Computed values

Tl3UF7 (space group Cm) by r2SCAN+U => E_form -2.88 eV/atom
C14H14ClN (space group P-1) by r2SCAN+rVV10 => average QTAIM charge of C 0.08 e, average QTAIM charge of H 0.03 e, average QTAIM charge of N -1.29 e, average QTAIM charge of Cl -0.24 e
CdI2-type HfS2, p-type transport by PBEsol on HSE06 bands + SOC (remark: The mobility isn't shown to be converged with the carriers' mesh of wavevectors; The power factor isn't converged with the carriers' mesh of wavevectors) => charge-carrier drift mobility μ at a temperature of 300 K 20 cm²/Vs, μw (300 K) 93 cm²/Vs, diffusion constant at room temperature 0.52 cm²/s, transport lifetime τtr at room temperature 9.3 fs, conductivity effective mass at room temperature 0.82 m0, total DOS mass md* at room temperature 2.8 m0
Ta7Ru16Al9 (space group P4/mmm) by DFT (r2SCAN) => average volume per atom 14.4 Å³ per atom
Ca2FeNpO6 (space group P-1) by r2SCAN+U shifted to the HSE06 gap => index of refraction at 589 nm for light polarized 42° from the c-axis 2.29, refractive index n at 46° from [100] (λ = 589 nm) 2.39, principal refractive index at 589 nm (42° from b) 2.50
La3Mg on amorphous SiO2 by r2SCAN with HSE06 band edges (remark: a learned potential made the glass; doubtful) => hole barrier height 6.00 eV
Ba8Sb4H2O (space group I4/mmm) by r2SCAN+rVV10 => distance between the nearest barium and oxygen atoms 2.59 Å, distance between the nearest barium and hydrogen atoms 2.63 Å, distance between the nearest antimony and hydrogen atoms 3.45 Å, distance between the nearest barium and antimony atoms 3.49 Å
HgZnSe2 (space group I-42d) by r2SCAN + SOC => SO split-off energy 0.30 eV, SOC-induced valence-band spin splitting 0.00 meV, linear-in-k valence-band spin-splitting parameter 0.18 eV Å, conduction-band spin splitting 0.00 meV
C11H18Cl3N2NbO2 (space group P-1) by r2SCAN+rVV10 => E_form -0.34 eV/atom
CaTi2O5 (space group Pbam), conduction electrons by HSE06 + SOC => maximum S²σ/τ at room temperature 15 ×10¹⁰ W/(m K² s), maximum S²σ/τ at 600 K 25 ×10¹⁰ W/(m K² s), maximum S²σ/τ at 900 K 29 ×10¹⁰ W/(m K² s)
WPt9Cu2 (space group P4/mmm) by DFT (r2SCAN) => W 5d PDOS per atom integrated over occupied states 4.8, EF-referenced center of mass of the occupied W 5d partial DOS -4.01 eV, Pt 5d PDOS per atom integrated over occupied states 8.9, EF-referenced center of mass of the occupied Pt 5d partial DOS -3.66 eV, Cu 3d PDOS per atom integrated over occupied states 9.8, EF-referenced center of mass of the occupied Cu 3d partial DOS -2.10 eV
SnP2Se6 (space group R3) by r2SCAN+rVV10 (remark: without LO-TO splitting) => highest phonon wavenumber at q = 0 (without LO–TO splitting) 465 cm⁻¹
Pd3AuBi6Sb2 (space group R-3), point defect Ag_Au, 1 out of 4 by DFT (r2SCAN) => unit-cell edge length a 9.443 Å, c-axis length 12.03 Å, mean dopant–neighbour distance over the 6 closest atoms 2.871 Å, relative change in volume per atom 0.053 %
Cd3ZnO4 (space group Pmn21) by hybrid DFT (HSE06) => average volume per atom 15.1 Å³ per atom
Ba2SrSn2Sb4 (space group C2/m), (010)-oriented surface, 5.3-Å-thick slab by DFT (r2SCAN) => average nearest-neighbor distance 3.083 Å, distance between the top and bottom atomic planes of the slab 3.209 Å, shortest interatomic distance 2.851 Å
ScNiPdZn (space group F-43m) by DFT (r2SCAN) => absorptive part of the interband relative permittivity at 3 eV 8.9, absorptive part of the interband relative permittivity at 5 eV 7.8
Tl2YUS4 (space group P2/m) by r2SCAN+rVV10 shifted to the HSE06 gap => b-axis refractive index at 589 nm 1.65, na(589 nm) 2.21, n(589 nm, E ⊥ ab) 2.57
ZnTiF6 (space group Fm-3m), (001)-plane biaxial strain: -1.5% by r2SCAN50 => calculated band gap 10.88 eV
Mg2Mo3O8 (space group P63mc), V substituting for Mo, 1 in 6 by SOGGA11 => net spin magnetic moment per cell 0.998 μ_B, highest spin moment of any atom 0.543 μ_B
FeNb2O6 (space group C2/m), (010)-oriented surface, 7.5-Å-thick slab by PBEsol+DMFT => largest paramagnetic-state d-shell local moment at long times 3.869 μ_B, highest instantaneous on-site magnetic moment of the d electrons 3.889 μ_B
(Ta0.75Nb0.25)2GaC (space group P63/mmc), substitutionally disordered alloy by DFT (r2SCAN) => mixing enthalpy -2.3 meV per atom, Ω (regular solution model) -0.025 eV per shared site, calculated density 11.65 g/cm^3, unit-cell volume increase over the Vegard value 0.0 %
Cs3K3H4F2 (space group C2) by r2SCAN+D3(BJ)-ATM+SOC (remark: doubtful) => electron band mass 0.82 m0
Rh2InSi (space group Cmcm) by DFT (r2SCAN) => average imaginary part of the interband relative permittivity (800–2500 nm) 26
Ge2SiAs3 (space group C2/m), point defect Sn_As, Wyckoff position 4i (0.34, 0, 0.95), at the chemical potential limit that most favours the defect by r2SCAN+rVV10 with HSE06 band edges => formation energy at the VBM for charge state 0 1.22 eV, formation energy at the VBM for charge state -1 1.25 eV